Within r2SCAN meta-GGA, orthorhombic AlNO2Zn2 (Cmc21) is found to have a shear modulus of 67 GPa and a Young's modulus of 177 GPa.
Within r2SCAN meta-GGA, TaW2 (Fmmm) is found to have a shear modulus of 111 GPa and a Young's modulus of 295 GPa.
triclinic BiO6VZn2 (P-1) was studied in r2SCAN meta-GGA, where its shear modulus equals 33.5 GPa, its Young's modulus equals 88.7 GPa, its Poisson ratio equals 0.32, its density equals 6.22 g/cm³, its hydrostatic bulk modulus equals 80.7 GPa and its universal anisotropy index equals 0.56.
Within r2SCAN meta-GGA, monoclinic P3SSe2Y6 (C2/m) is found to have a shear modulus of 58.4 GPa, a Young's modulus of 143 GPa, a Poisson ratio of 0.23, a density of 4.91 g/cm³, a hydrostatic bulk modulus of 87.4 GPa and a universal anisotropy index of 0.64.
Within r2SCAN+U, orthorhombic MnMoO4Sc (Imma) is found to have a shear modulus of 52 GPa and a Young's modulus of 142 GPa.
cubic BiBr6Cs2Li (Fm-3m) was studied in r2SCAN+rVV10, where its shear modulus equals 11.7 GPa, its Young's modulus equals 29.8 GPa, its Poisson ratio equals 0.27, its density equals 4.71 g/cm³, its hydrostatic bulk modulus equals 21.8 GPa and its universal anisotropy index equals 0.01.
Ti2Ni2Sn (P42/mnm) was studied in r2SCAN meta-GGA, where its shear modulus equals 79.6 GPa, its Young's modulus equals 205 GPa, its Poisson ratio equals 0.28, its density equals 7.51 g/cm³, its hydrostatic bulk modulus equals 158 GPa and its universal anisotropy index equals 0.00.
Within r2SCAN meta-GGA, tetragonal H5PtRb3 (P4/mbm) is found to have a shear modulus of 8.4 GPa, a Young's modulus of 21.7 GPa, a Poisson ratio of 0.29, a density of 4.25 g/cm³, a hydrostatic bulk modulus of 16.6 GPa and a universal anisotropy index of 0.45.
Within DFT (PBEsol), tetragonal AuLuScTc (P4/nmm) is found to have a shear modulus of 41 GPa and a Young's modulus of 110 GPa.
monoclinic O24Si5V12 (C2) was studied in r2SCAN+U, where its shear modulus equals 90 GPa and its Young's modulus equals 230 GPa.
Within r2SCAN meta-GGA, tetragonal Ga6MoTi (P4/mmm) is found to have a shear modulus of 84 GPa and a Young's modulus of 207 GPa.
Within r2SCAN meta-GGA, BaCaGe (Pnma) is found to have a shear modulus of 19.7 GPa, a Young's modulus of 49.2 GPa, a Poisson ratio of 0.25, a density of 4.15 g/cm³, a hydrostatic bulk modulus of 32.3 GPa and a universal anisotropy index of 0.40.